With r2SCAN+rVV10, we obtain for Fm-3m Au(100) on I4/mmm Ca4P2O(001) a shortest distance across the interface of 2.55 Å and a dipole potential step across the interface of 2.41 eV.

With r2SCAN+rVV10, we obtain for P42/mnm TaO2(110) on P42/mnm TiO2(100) a shortest distance across the interface of 1.91 Å.

With r2SCAN+rVV10, we obtain for Fm-3m Pb(110) on I4/mmm Bi2O2Te(103) a shortest distance across the interface of 2.51 Å.

Calculations on Fm-3m Al(111) on R-3m Cs2O(0001) with r2SCAN+rVV10 yield a shortest distance across the interface of 3.82 Å and a dipole potential step across the interface of 2.41 eV.

With r2SCAN+rVV10, we obtain for a R-3c IrF3(10-11)/Pmc21 AlGaN2(010) [wurtzite (10-10)] stack a shortest distance across the interface of 1.88 Å.

With r2SCAN+rVV10, we obtain for P63/mmc Ti3SiC2(0001) on P-4m2 AlInP2(112) [zincblende (110)] a shortest distance across the interface of 2.48 Å and a dipole potential step across the interface of 0.32 eV.

Calculations on an I41md NbP(001)/Pa-3 SrN2O6(100) stack with r2SCAN+rVV10 yield a shortest distance across the interface of 1.78 Å.

Calculations on a Fm-3m Pt(100)/P63mc GaN(10-10) stack with r2SCAN+rVV10 yield a shortest distance across the interface of 2.06 Å and a dipole potential step across the interface of 0.677 eV.

With r2SCAN+rVV10, we obtain for a Pnma HfSi(110)/P-4m2 InGaP2(001) [zincblende (100)] stack a shortest distance across the interface of 2.22 Å and a dipole potential step across the interface of 0.187 eV.

Calculations on Im-3m Nb(110) on Im-3 IrP3(110) with r2SCAN+rVV10 yield a shortest distance across the interface of 2.36 Å and a dipole potential step across the interface of -0.31 eV.

With r2SCAN+rVV10, we obtain for an Im-3m Mo(111)/P63/mmc MoSe2(0001) stack a shortest distance across the interface of 2.51 Å and a dipole potential step across the interface of -0.560 eV.

With r2SCAN+rVV10, we obtain for P213 CoSi(100) on Fm-3m CoO(100) a shortest distance across the interface of 1.81 Å and a dipole potential step across the interface of 1.21 eV.

With r2SCAN+rVV10, we obtain for a P63/mmc Mg(0001)/F-43m BAs(110) stack a shortest distance across the interface of 2.37 Å and a dipole potential step across the interface of -1.07 eV.

With r2SCAN+rVV10, we obtain for a Fd-3m ZnGa2O4(100)/P4mm BaTiO3(100) stack a shortest distance across the interface of 1.85 Å and a dipole potential step across the interface of -0.127 eV.

Calculations on a P4/mmm FeNi(101)/R-3c Ga2O3(0001) stack with r2SCAN+rVV10 yield a shortest distance across the interface of 2.12 Å and a dipole potential step across the interface of 0.46 eV.

Calculations on I4/mcm CuAl2(110) on P212121 BaGeO3(001) with r2SCAN+rVV10 yield a shortest distance across the interface of 1.86 Å and a dipole potential step across the interface of 2.69 eV.